Simulation summary

We ran DFT-r2SCAN on CaO₈P₂Si (C2/m, no. 12) and found that its G-modulus is 75.3 GPa, its elastic modulus is 181 GPa, its transverse contraction ratio is 0.20, its density is 3.25 g/cm^3, its bulk modulus −V(∂P/∂V) is 88.4 GPa and its AU is 0.89. When MnNa₂NpSe₄ (P2/m, no. 10) is calculated with DFT-r2SCAN, the maximum integrated spin magnetization within an atomic sphere is 4.45 μB. When Mg4CuTl (I422) is calculated with HLE17, the D(E) averaged from about 0.2 eV below to about 0.2 eV above EF is 0.370 states/eV per atom. We ran r2SCAN+rVV10 on hexagonal V₂AlC(0001) on a hexagonal MoTe₂(0001) substrate (remark: this method failed a lab check: work of separation) and found that its work of separation is 1.76 J/m². When amorphous Ni50W33B17 is calculated with DFT-r2SCAN (remark: a learned potential made the glass; this method failed its lab check), the total thermal conductivity at 100 K is 2.03 W/m-K, the total thermal conductivity at 150 K is 2.88 W/m-K, the total thermal conductivity at 200 K is 3.69 W/m-K, the total thermal conductivity at 250 K is 4.49 W/m-K, the total thermal conductivity at 400 K is 6.91 W/m-K and the total thermal conductivity at 500 K is 8.56 W/m-K. When Br₅CdKRb₂ (I4/mcm, no. 140) is calculated with r2SCAN+rVV10, the magnitude of the K quadrupole coupling constant is 0.350 MHz, the maximum potassium nuclear quadrupole resonance (NQR) frequency is 0.175 MHz, the Vzz at the Cd nucleus is -2.53 ×10²¹ V/m² and the Cd-site field-gradient asymmetry parameter is 0.00. We ran DFT-r2SCAN on LaO₈P₂Sc (P3̄m1, no. 164) and found that its average atomic basin volume of lanthanum from Bader analysis is 18.4 Å3, its average atomic basin volume of scandium from Bader analysis is 8.4 Å3, its average atomic basin volume of phosphorus from Bader analysis is 2.7 Å3 and its average atomic basin volume of oxygen from Bader analysis is 15.6 Å3. We ran r2SCAN with spin–orbit coupling on CrFeTiV (P4mm, no. 99) and found that its spin magnetisation is 0.27 T.